r²SCAN run on NiPd6Pt2 (C2/m) finished: Ni–Pd nearest-neighbor distance = 2.69 Å, shortest Pd–Pd bond length = 2.69 Å, shortest Pt–Pt bond length = 2.73 Å
r²SCAN run on FrAm(SO₄)₂ (P1̄) finished: S–O nearest-neighbor distance = 1.45 Å, Am–O nearest-neighbor distance = 2.34 Å, Fr–O nearest-neighbor distance = 3.25 Å
r2SCAN+U run on Sr3Fe3SbSi2O14 (P321) finished: Si–O nearest-neighbor distance = 1.60 Å, Fe–O nearest-neighbor distance = 1.87 Å, Sb–O nearest-neighbor distance = 1.98 Å, Sr–O nearest-neighbor distance = 2.52 Å
r2SCAN+U+rVV10 run on VMoO₅ (P4/n) finished: V–O nearest-neighbor distance = 1.61 Å, Mo–O nearest-neighbor distance = 1.76 Å
r²SCAN run on Co₁₄IrPt (P4/mmm) finished: shortest Co–Co bond length = 2.47 Å, Co–Ir nearest-neighbor distance = 2.54 Å, Co–Pt nearest-neighbor distance = 2.54 Å
r²SCAN run on Y3AgO6 (P-1) finished: Ag–O nearest-neighbor distance = 1.99 Å, Y–O nearest-neighbor distance = 2.21 Å
r²SCAN run on LaCuOTe (P4/nmm) finished: La–O nearest-neighbor distance = 2.40 Å, Cu–Te nearest-neighbor distance = 2.65 Å
r2SCAN+rVV10 run on gamma′-GaSe (R-3m) finished: shortest Ga–Ga bond length = 2.42 Å, Ga–Se nearest-neighbor distance = 2.46 Å
r2SCAN+rVV10 run on KLaS2 (P63/mmc) finished: La–S nearest-neighbor distance = 2.90 Å, K–S nearest-neighbor distance = 3.25 Å
r²SCAN run on Zn4B6O13 (I-43m) finished: B–O nearest-neighbor distance = 1.47 Å, Zn–O nearest-neighbor distance = 1.96 Å
r2SCAN+rVV10 run on C₂₂H₃₈N₂O₆S₂ (P1̄) finished: H–N nearest-neighbor distance = 1.04 Å, C–H nearest-neighbor distance = 1.08 Å, shortest C–C bond length = 1.37 Å, O–S nearest-neighbor distance = 1.46 Å
r²SCAN run on KBaLaF₆ (P6̄) finished: La–F nearest-neighbor distance = 2.47 Å, K–F nearest-neighbor distance = 2.55 Å, Ba–F nearest-neighbor distance = 2.64 Å
r2SCAN+rVV10 run on RbCoOSe (P21) finished: Co–O nearest-neighbor distance = 1.91 Å, Co–Se nearest-neighbor distance = 2.43 Å, shortest Se–Se bond length = 2.53 Å, Rb–O nearest-neighbor distance = 2.76 Å, Rb–Se nearest-neighbor distance = 3.38 Å
r²SCAN run on MnCoAs2 (Pmc21) finished: Co–As nearest-neighbor distance = 2.37 Å, Mn–As nearest-neighbor distance = 2.46 Å
r²SCAN run on AgMgHg2F8 (P-1) finished: Mg–F nearest-neighbor distance = 1.97 Å, Ag–F nearest-neighbor distance = 2.09 Å, Hg–F nearest-neighbor distance = 2.25 Å
r²SCAN run on Li₂PmCoH₈ (P3̄m1) finished: Co–H nearest-neighbor distance = 1.51 Å, Li–H nearest-neighbor distance = 2.00 Å, Pm–H nearest-neighbor distance = 2.41 Å
r2SCAN+rVV10 run on C6H5IO (P212121) finished: H–O nearest-neighbor distance = 0.99 Å, C–H nearest-neighbor distance = 1.08 Å, C–O nearest-neighbor distance = 1.37 Å, shortest C–C bond length = 1.39 Å, C–I nearest-neighbor distance = 2.10 Å
r2SCAN+U+rVV10 run on FeBrF₃ (P2₁) finished: Fe–F nearest-neighbor distance = 1.77 Å, shortest Br–Br bond length = 2.56 Å
r²SCAN run on Mn₅C₂ (C2/c) finished: Mn–C nearest-neighbor distance = 2.04 Å
r²SCAN run on YNiGa2 (Cmcm) finished: Ni–Ga nearest-neighbor distance = 2.46 Å, Y–Ni nearest-neighbor distance = 2.86 Å
r2SCAN+rVV10 run on ZnNi₂Te₃ (P2₁/m) finished: Zn–Ni nearest-neighbor distance = 2.49 Å, Ni–Te nearest-neighbor distance = 2.52 Å
r²SCAN run on LaSc₂Pd₄Zn (R3̄m) finished: Pd–Zn nearest-neighbor distance = 2.62 Å, Sc–Pd nearest-neighbor distance = 2.70 Å, La–Pd nearest-neighbor distance = 3.18 Å
r²SCAN run on Mg2CuAu4 (I4/mmm) finished: Cu–Au nearest-neighbor distance = 2.78 Å, Mg–Au nearest-neighbor distance = 2.78 Å
r2SCAN+U+rVV10 run on NaScCrCl₆ (C2/c) finished: Cr–Cl nearest-neighbor distance = 2.41 Å, Sc–Cl nearest-neighbor distance = 2.43 Å, Na–Cl nearest-neighbor distance = 2.72 Å